Computed values

hybrid DFT (HSE06) run on HfO₂ (Pca2₁), Si atom occupying a Hf lattice site neighboring an Y atom occupying a Hf lattice site (remark: the host may rearrange around Si_Hf–Y_Hf(+1)) finished: transition level above valence band (+1/0) = 0.66 eV, transition level below conduction band (+1/0) = 5.42 eV
hybrid DFT (HSE06) run on Ag₄CdSi₂S₇ (Cc), H interstitial finished: transition level above valence band (+1/-1) = 1.39 eV, transition level below conduction band (+1/-1) = 0.99 eV
hybrid DFT (HSE06) run on chalcopyrite ZnSiAs₂, As self-interstitial finished: transition level above valence band (+1/0) = 0.90 eV, transition level below conduction band (+1/0) = 0.86 eV, transition level above valence band (0/-1) = 1.11 eV, transition level below conduction band (0/-1) = 0.66 eV
DD-RSH-CAM run on BaMo4O8(PO4)2 (I-42m), C on O's site, site 8i at 0.13 0.13 0.59 (remark: further charges may be stable) finished: transition level above valence band (0/-1) = 3.01 eV, transition level below conduction band (0/-1) = 1.45 eV, transition level above valence band (-1/-2) = 4.08 eV, transition level below conduction band (-1/-2) = 0.38 eV
r2SCAN with HSE06 band edges run on Be₂SnGeP₄ (I4̄), C atom occupying a P lattice site finished: transition level above valence band (0/-1) = 0.04 eV, transition level below conduction band (0/-1) = 1.59 eV
hybrid DFT (HSE06) run on AgZn2InTe4 (I-42m), In vacancy (remark: further charges may be stable) finished: transition level above valence band (-2/-3) = 1.08 eV, transition level below conduction band (-2/-3) = 0.45 eV
r2SCAN+rVV10 with HSE06 band edges run on Al₂SiTe (I4̄2d), B atom occupying a Si lattice site finished: transition level above valence band (0/-1) = 0.04 eV, transition level below conduction band (0/-1) = 1.54 eV
r2SCAN with HSE06 band edges run on cubic BaF₂ (Fm3̄m), Li interstitial (remark: further charges may be stable) finished: transition level above valence band (+1/0) = 7.73 eV, transition level below conduction band (+1/0) = 1.03 eV
r2SCAN with HSE06 band edges run on BaSbO₂Cl (Cmcm), vacancy on the Sb sublattice (remark: further charges may be stable) finished: transition level above valence band (-2/-3) = 2.39 eV, transition level below conduction band (-2/-3) = 1.59 eV
DFT (r2SCAN) run on amorphous TiO2, Lu on Ti's site, mean over sites (remark: the same calculation in HSE06 failed its lab check; a learned potential made the glass) finished: transition level above valence band (0/-1) = 0.32 eV
r2SCAN+rVV10 with HSE06 band edges run on AuAlSe₂ (Ibam), Si atom occupying an Al lattice site finished: transition level above valence band (+1/0) = 1.20 eV, transition level below conduction band (+1/0) = 0.83 eV, transition level above valence band (0/-1) = 1.27 eV, transition level below conduction band (0/-1) = 0.76 eV
r2SCAN with HSE06 band edges run on marcasite-type FeSe2 (Pnnm), Fe vacancy (remark: further charges may be stable) finished: transition level above valence band (+1/0) = 0.41 eV, transition level below conduction band (+1/0) = 1.18 eV, transition level above valence band (0/-1) = 0.74 eV, transition level below conduction band (0/-1) = 0.85 eV, transition level above valence band (-1/-2) = 0.86 eV, transition level below conduction band (-1/-2) = 0.73 eV
DFT (r2SCAN) run on zinc-blende GaP (F-43m), Mg on Ga's site next to Mg on Ga's site finished: transition level above valence band (-1/-2) = 0.28 eV
hybrid DFT (HSE06) run on Ag₂CdSiSe₄ (I4̄2m), antisite Se on the Cd sublattice (remark: further charges may be stable) finished: transition level above valence band (0/-2) = 1.19 eV, transition level below conduction band (0/-2) = 0.21 eV
hybrid DFT (HSE06) run on PbSb2O6-type CaSb2O6 (P-31m), Tm on Ca's site (remark: further charges may be stable; 4f levels left out) finished: transition level above valence band (+1/0) = 4.71 eV, transition level below conduction band (+1/0) = 0.07 eV
r2SCAN with HSE06 band edges run on Sr₂SiS₄ (P2₁/m), vacancy on the Si sublattice (remark: further charges may be stable; By its imaginary polar vibration the perfect crystal would distort at 0 K, and these numbers are for the undistorted form) finished: transition level above valence band (+2/0) = 1.39 eV, transition level below conduction band (+2/0) = 2.58 eV, transition level above valence band (0/-2) = 1.51 eV, transition level below conduction band (0/-2) = 2.46 eV, transition level above valence band (-2/-4) = 2.44 eV, transition level below conduction band (-2/-4) = 1.54 eV
DD-RSH-CAM run on Ga₂TeSe₄ (I4/m), Br atom occupying a Se lattice site finished: transition level above valence band (+1/-1) = 1.59 eV, transition level below conduction band (+1/-1) = 0.70 eV
r2SCAN with HSE06 band edges run on ordered Mg₀.₅Cd₀.₅O (R3m), Mg self-interstitial (remark: further charges may be stable) finished: transition level above valence band (+2/+1) = 1.93 eV, transition level below conduction band (+2/+1) = 0.24 eV, transition level above valence band (+1/0) = 2.12 eV, transition level below conduction band (+1/0) = 0.06 eV
hybrid DFT (HSE06) run on wurtzite InN (P63mc), interstitial H finished: transition level above valence band (+1/0) = 0.67 eV, transition level below conduction band (+1/0) = 0.00 eV
DD-RSH-CAM run on bridgmanite (MgSiO3) (Pnma), Li on Mg's site (remark: further charges may be stable) finished: transition level above valence band (0/-1) = 2.17 eV, transition level below conduction band (0/-1) = 7.71 eV
hybrid DFT (HSE06) run on ordered Hg₀.₅Zn₀.₅S (Pmn2₁), Al atom occupying a Zn lattice site finished: transition level above valence band (+1/0) = 1.48 eV, transition level below conduction band (+1/0) = 0.01 eV
r2SCAN with HSE06 band edges run on PtSnTe (Pca2₁), Br atom occupying a Te lattice site (remark: further charges may be stable) finished: transition level above valence band (+1/0) = 0.16 eV, transition level below conduction band (+1/0) = 0.01 eV
r2SCAN with HSE06 band edges run on KBH₄ (P4₂/nmc), Ca atom occupying a K lattice site (remark: further charges may be stable) finished: transition level above valence band (+1/0) = 5.84 eV, transition level below conduction band (+1/0) = 1.56 eV
r2SCAN+rVV10 with HSE06 band edges run on CaAl₂Te₄ (P4/nbm), Li atom occupying a Ca lattice site finished: transition level above valence band (0/-1) = 0.04 eV, transition level below conduction band (0/-1) = 1.93 eV
r2SCAN with HSE06 band edges run on LaBiO₄ (C2/c), Sn atom occupying a Bi lattice site (remark: further charges may be stable) finished: transition level above valence band (+3/0) = 1.00 eV, transition level below conduction band (+3/0) = 1.45 eV, transition level above valence band (0/-1) = 1.17 eV, transition level below conduction band (0/-1) = 1.29 eV
hybrid DFT (HSE06) run on Mg2TiO4 (P4122), Li on Mg's site, site 4c at 0.25 0.25 0.38 finished: transition level above valence band (+1/-1) = 1.02 eV, transition level below conduction band (+1/-1) = 4.21 eV
DD-RSH-CAM run on Mg₃Al₁₄O₂₄ (Cm), antisite Mg on the Al sublattice, at (0.0, 0.25, 0.38) on the 4b Wyckoff position (remark: further charges may be stable) finished: transition level above valence band (0/-1) = 2.54 eV, transition level below conduction band (0/-1) = 6.04 eV
hybrid DFT (HSE06) run on O1-NiO₂ (P3̄m1), Cl atom occupying an O lattice site finished: transition level above valence band (+1/0) = 1.16 eV, transition level below conduction band (+1/0) = 1.32 eV, transition level above valence band (0/-1) = 2.07 eV, transition level below conduction band (0/-1) = 0.42 eV
hybrid DFT (HSE06) run on WZ AlAs, antisite As on the Al sublattice (remark: further charges may be stable) finished: transition level above valence band (+2/+1) = 0.56 eV, transition level below conduction band (+2/+1) = 1.83 eV, transition level above valence band (+1/0) = 0.99 eV, transition level below conduction band (+1/0) = 1.40 eV, transition level above valence band (0/-2) = 2.17 eV, transition level below conduction band (0/-2) = 0.22 eV
r2SCAN with HSE06 band edges run on α-AgGaO₂, vacancy on the O sublattice (remark: further charges may be stable) finished: transition level above valence band (+2/+1) = 0.91 eV, transition level below conduction band (+2/+1) = 1.11 eV, transition level above valence band (+1/0) = 1.29 eV, transition level below conduction band (+1/0) = 0.72 eV
DD-RSH-CAM run on Bi₃ScO₆ (R3̄), vacancy on the O sublattice, crystallographic site 18f, atomic coordinates (0.05, 0.2, 0.39) (remark: further charges may be stable) finished: transition level above valence band (+2/0) = 2.53 eV, transition level below conduction band (+2/0) = 1.54 eV
hybrid DFT (HSE06) run on Mg₃WN₄ (Pmn2₁), N self-interstitial finished: transition level above valence band (+2/+1) = 0.38 eV, transition level below conduction band (+2/+1) = 4.45 eV, transition level above valence band (+1/0) = 1.36 eV, transition level below conduction band (+1/0) = 3.47 eV, transition level above valence band (0/-1) = 2.91 eV, transition level below conduction band (0/-1) = 1.92 eV